Calculated properties

Ca5Cu6O12 (space group P2/c) was studied in r²SCAN, where its total magnetic moment equals 0.00 μB/formula unit.
trigonal PbSiH3 (space group P-3m1) was studied in r2SCAN+rVV10, where its net magnetic moment equals 0.00 μB per formula unit.